First-principles data

Crystal	Space group	System	Functional	Remark	Result	lab value
Sc4SeS5	C2/m, monoclinic	scandium self-interstitial, Δμ at the growth limit of lowest defect ΔHf	r2SCAN with HSE06 band edges	further charges may be stable; Its formation energy is below zero at every Fermi level, so either the crystal takes up this defect in bulk, or a competing phase that would limit it isn't listed	defect formation energy with EF halfway between the VBM and CBM -3.78 eV	-
IrSe2F	C2/m, monoclinic	for T = 300 K	r2SCAN meta-GGA	-	phonon thermal conductivity in the a direction inside one 100 nm grain 11 W/m·K; lattice contribution to the thermal conductivity along b within one grain of size 100 nm 5.2 W/m·K; c-axis κph within one 100 nm crystallite 8.7 W/m·K	-
LaPdAuSn2	P21/m, monoclinic	-	r2SCAN meta-GGA	-	perceptual lightness L* 79; a* value -2; b* 8; CIELAB chroma 8	-
BaCa2LaAu4	R-3m	-	r2SCAN meta-GGA	-	Ba 5d contribution to N(EF) in states per eV per Ba atom 0.79; Ca 3d contribution to N(EF) in states per eV per Ca atom 0.38; La 5d contribution to N(EF) in states per eV per La atom 1.06; La 4f contribution to N(EF) in states per eV per La atom 0.12; Au 5d contribution to N(EF) in states per eV per Au atom 0.049	-
MnPO4	Pnma	-	r2SCAN+U and HSE06	-	clamped-ion dielectric permittivity ε(∞) 3.52; phonon contribution to the static permittivity 5.04; RI 1.88; birefringence δ 0.149; normal-incidence reflectance below the band gap 0.093; αel 7.54 Å³ per formula unit	refractive index = 1.85 (purpurite, single crystal, at 589 nm, least principal value), size of the birefringence = 0.07 (purpurite, at 589 nm)
Ti4Ta2C3Sb3	C2/c, monoclinic	-	r2SCAN meta-GGA	-	DOS(EF) (with SOC) 0.50 per eV per atom	-
Rb2Se3	Cmc21, orthorhombic	holes in the valence band	r2SCAN with spin–orbit coupling	The undoped crystal's own electrons and holes change the coefficient by 10 μV/K or more up to 10¹⁹ per cm³ at 900 K, and the second set's often at heavier doping and lower temperature too. Those values, of which some even have their sign reversed, hang on the gap, and on giving electrons and holes the same relaxation time. r2SCAN usually makes a gap too narrow. HSE06 gives these bands a gap of 1.55 eV	Seebeck coefficient S at T = 900 K and doping concentration 1e+18 cm⁻³ -338 μV K⁻¹; Seebeck coefficient S at T = 900 K and doping concentration 1e+19 cm⁻³ 482 μV K⁻¹; Seebeck coefficient S at T = 900 K and doping concentration 1e+20 cm⁻³ 365 μV K⁻¹; Seebeck coefficient S at T = 900 K and doping concentration 1e+21 cm⁻³ 170 μV K⁻¹	-
ZnInPTe	R3m, rhombohedral	-	r2SCAN+rVV10	-	shear modulus G 28 GPa; E 74 GPa	-
SrLaGe4	I-4m2, tetragonal	-	r2SCAN meta-GGA	-	shear modulus G 28.4 GPa; E 73.5 GPa; lateral contraction ratio ν 0.29; density 5.79 g/cm3; bulk modulus of elasticity 59.1 GPa; universal elastic anisotropy index 0.09	-
LaVO3	P21/c	-	r2SCAN+U	without LO-TO splitting	ω_max(Γ) 676 cm-1	-
ThAu2Hg	Fm-3m	197Au Mössbauer spectrum	r2SCAN meta-GGA	-	electric quadrupole splitting at the gold nucleus 0.00 mm/s	-
K6O(AsO4)Cl	F-43m, cubic	-	r2SCAN meta-GGA	-	conduction-band effective mass 0.50 m₀	-
Ta2Ir2SnSi	Pm, monoclinic	-	r2SCAN shifted to the HSE06 gap	-	computed offset of the absorption onset above the band gap 0.67 eV; optical absorption edge at 10 μm⁻¹ (direct transitions only) 2.47 eV; coefficient of direct absorption for 589 nm light 0.64 per μm; ideal solar conversion efficiency of a 0.5 micron thick PV cell without phonon-assisted absorption 14.1 %	-
MoSeTe	Pnnm, orthorhombic	freestanding sheet, thickness of 2 layers	OFR2	-	computed Eg 1.20 eV	-
SrIn12Bi6	R-3, rhombohedral	-	r2SCAN+rVV10	-	N(EF) 0.47 per eV per atom	-
Zr6PtGe2	P-62m, hexagonal	-	r2SCAN meta-GGA	-	nearest-neighbour Zr–Pt distance 2.70 Å; nearest-neighbour Zr–Ge distance 2.86 Å	-
amorphous 70HfO2–30ZnO (mol%)	-	-	r2SCAN+rVV10	a learned potential made the glass; this method failed its lab check; its conductivities tend to be low	vibrational thermal conductivity at 100 K in the Allen–Feldman model 0.426 W/m·K; vibrational thermal conductivity at 150 K in the Allen–Feldman model 0.580 W/m·K; vibrational thermal conductivity at 200 K in the Allen–Feldman model 0.695 W/m·K; vibrational thermal conductivity at 250 K in the Allen–Feldman model 0.779 W/m·K; vibrational thermal conductivity at 400 K in the Allen–Feldman model 0.913 W/m·K; vibrational thermal conductivity at 500 K in the Allen–Feldman model 0.953 W/m·K	-
Cu2MnGeS2Te2	Fmm2	-	SevenNet-l3i5 (machine-learned potential)	without LO-TO splitting	ω_max(Γ) 284 cm-1	-
HfMoC2	R3m	interstitial Li	r2SCAN meta-GGA	-	single-atom lithium binding energy in the host -2.22 eV; insertion voltage for a single Li atom -2.22 V; V(host + one Li atom) − V(host) 5.8 Å^3; Δμ_tot of the cell upon incorporation of a single Li atom 0.00 Bohr magnetons	-
Sr2ZnSbP	Cmc21, orthorhombic	n-type carriers	r2SCAN with spin–orbit coupling	The undoped crystal's own electrons and holes change the coefficient by 10 μV/K or more up to 10¹⁹ per cm³ at 600 K and up to 10¹⁹ at 900 K, and the second set's often at heavier doping and lower temperature too. Those values, of which some even have their sign reversed, hang on the gap, and on giving electrons and holes the same relaxation time. r2SCAN usually makes a gap too narrow. HSE06 gives these bands a gap of 0.62 eV	Seebeck coefficient S at T = 300 K and doping concentration 1e+18 cm⁻³ -497 μV K⁻¹; Seebeck coefficient S at T = 300 K and doping concentration 1e+19 cm⁻³ -301 μV K⁻¹; Seebeck coefficient S at T = 300 K and doping concentration 1e+20 cm⁻³ -115 μV K⁻¹; Seebeck coefficient S at T = 300 K and doping concentration 1e+21 cm⁻³ -16 μV K⁻¹	-
La2AuP2O(110) surface	C2/m, monoclinic	11.9 Å thick film	HSE06 hybrid DFT	-	computed smallest valence-to-conduction band gap at the same k-point 0.919 eV	-
NiCu2	Cmcm	-	r2SCAN meta-GGA	-	absorptive part of the interband relative permittivity at 3 eV 11; absorptive part of the interband relative permittivity at 5 eV 4.5	-
BaAu4As2	C2/m, monoclinic	-	r2SCAN+rVV10	elastically unstable	C44 -10.4 GPa; C55 20.8 GPa; C66 -0.4 GPa; C15 26.5 GPa; C25 7.8 GPa; C35 1.2 GPa	-
Rb2Zn(SeO4)2·6H2O	P21/c	-	r2SCAN meta-GGA	-	hole effective mass mh* at 13° to the [10−1] axis 4.4 m₀; hole effective mass mh* at 9° to the [101] axis 6.9 m₀; mh* along b 36 m₀	-
C10H12Br4N2Pb(111) surface	C2/m, monoclinic	terminated by Br over Br and 2 H, from the bulk band edges	r2SCAN+rVV10	-	surface ionization potential 5.94 eV	-
Y2Sb	P4/nmm, tetragonal	-	r2SCAN+SOC	-	atomic volume 28.3 Å3/atom	-
Ag2Cl13	P-1, triclinic	-	r2SCAN+rVV10	metallic, and in good metals electrons carry most of the heat	B/G 2.50; vl 2.65 km/s; transverse speed of sound 1.35 km/s; Debye sound velocity vD 1.52 km/s; θD 152 K; lower limit of lattice thermal conductivity 0.34 W/m·K	-
Ca2Co(BO3)2	C2/m, monoclinic	-	r2SCAN+U	-	computed Eg^dir 3.68 eV	-
InGa3Sb4	P-4m2, tetragonal	-	PBEsol+D3(BJ)	-	lowest ω_opt(Γ) (< 0 if imaginary) 33.85 cm-1	-
wurtzite MgSe	P63mc	-	r2SCAN+rVV10	-	computed Eg^dir 3.33 eV	MgSe (zinc blende, F-43m): band gap = 4.05 eV (300 K)
GeSbTe3	R-3	-	HSE06 hybrid DFT	-	computed band gap energy Eg of the free-standing monolayer 1.24 eV	-
WPt12Ga3	P4/mmm, tetragonal	-	r2SCAN meta-GGA	-	magnetic moment at the W site 0.16 Bohr magnetons	-